{"compound": "LiTiO2F", "space_group": "C2/m", "method": "r2SCAN+rVV10", "unit cell volume [Å³]": 209.8, "number of atoms in the cell": 20, "volume per atom [Å³]": 10.49}
{"compound": "Pt2Cd3", "space_group": "P-3m1", "method": "MS-B86bl", "unit cell volume (5 atoms) [Å³]": 98.89}
{"compound": "LaFe2GaSn2", "space_group": "P2_1/m", "method": "DFT (PBE)", "unit cell volume (12 atoms) [Å³]": 237.5}
{"compound": "α-sodium disulfide", "method": "PET-OMat-S (machine-learned potential)", "unit cell volume [Å³]": 275.2, "number of atoms in the cell": 12}
{"compound": "Pb6SSe3Te2", "space_group": "Pmm2", "method": "DFT (r2SCAN)", "unit cell volume [Å³]": 369.7, "number of formula units Z": 1, "volume per atom [Å³]": 30.81}
{"compound": "HoMgCu2Zn2", "space_group": "Imm2", "method": "DFT (PBEsol)", "unit cell volume [Å³]": 189.5, "number of formula units Z": 2, "volume per atom [Å³]": 15.79}
{"compound": "ordered Hf0.5Zr0.5Se1.5Te0.5", "space_group": "P3m1", "method": "DFT (LDA)", "unit cell volume [Å³]": 146.1, "number of atoms in the cell": 6, "volume per atom [Å³]": 24.35}
{"compound": "Mg2Mn3AlSe8", "space_group": "R-3m", "method": "SevenNet-0 (machine-learned potential)", "unit cell volume (hexagonal axes, 42 atoms) [Å³]": 959.4}
{"compound": "MgCd2HgTe4", "space_group": "P3m1", "method": "hybrid DFT (HSE06)", "unit cell volume [Å³]": 279.7, "number of formula units Z": 1}
{"compound": "ordered Hf0.8Zr0.2C", "space_group": "C2/m", "method": "PET-MAD-S 1.6 (machine-learned potential)", "unit cell volume (20 atoms) [Å³]": 252.6}
{"compound": "B2 YAu", "space_group": "Pm-3m", "method": "DFT (PBE)", "unit cell volume [Å³]": 46.79, "number of atoms in the cell": 2, "volume per atom [Å³]": 23.39}
{"compound": "orthorhombic platinum silicide", "method": "mBEEF", "unit cell volume (8 atoms) [Å³]": 116.8}
{"compound": "MnFePdNi5", "space_group": "P4/mmm", "method": "MACE-MPA-0 (machine-learned potential)", "unit cell volume (Z = 1) [Å³]": 95.56, "volume per atom [Å³]": 11.94}
{"compound": "CsTl2NbTe2Se2", "space_group": "Fmm2", "method": "hybrid DFT (HSE06)", "unit cell volume [Å³]": 1212, "number of formula units Z": 4}
{"compound": "In3TaTe4", "space_group": "I-43m", "method": "rev-vdW-DF2", "unit cell volume (16 atoms) [Å³]": 555.2}
{"compound": "Na2AuCoO4", "space_group": "Pm", "method": "DFT (r2SCAN)", "unit cell volume (Z = 1) [Å³]": 110.6}